Crystal; Symmetry; Case; Functional; Remark; Calculated bandgap energy [eV]; measured
Ga2AsN; P-4m2; -; PBE0; doubtful: the k-mesh, or the interpolation on it, may be too coarse; 0.54; -
Zn₂Cu₂Ca₃P₄; #164; -; HSE06; -; 0.65; -
MgBaOS; #160; fixed SrMgOS cell; HSE06@PBE; -; 3.21; -
KTlS; P21/m; -; r2SCAN+rVV10; -; 1.84; -
AgCsBrCl₂; #139; -; HSE06; -; 0.00; -
zincblende CdTe; -; (001) in-plane biaxial strain of -2%; HSE06@PBE; -; 1.44; unstrained CdTe (β, F-43m): band gap 1.44 eV (300 K)
Li2BaS2; I4/mmm; -; r2SCANh; -; 2.98; -
Pd₂KSe₃; #166; -; r2SCAN+rVV10; -; 0.75; -
zincblende GaAs; -; under 1 GPa pressure; r2SCAN; -; 1.04; GaAs (F-43m) at ambient pressure: band gap 1.42 eV (300 K, bulk)
HfZr2; P6/mmm; -; r2SCAN; -; 0.00; HfZr2 (phase not stated): band gap 0 eV (a metal, no gap)
K2Ta2WO9; P31m; -; r2SCAN; -; 2.47; -
FeCsSe₂; #15; -; HSE06; -; 2.27; -
zincblende BN; -; (111) in-plane biaxial strain of +1%; PBEsol; -; 4.23; unstrained BN (cubic, F-43m): band gap 6.4 eV
LiAlSi; F-43m; -; HSE06; -; 0.51; -
body-centered cubic Li; -; under 0.5 GPa pressure; r2SCAN; -; 0.00; Li (bcc, Im-3m) at ambient pressure: band gap 0 eV (a metal, no gap)
MnZrNaH₆; #156; -; DD-r2SCANH with spin-orbit coupling; -; 2.27; -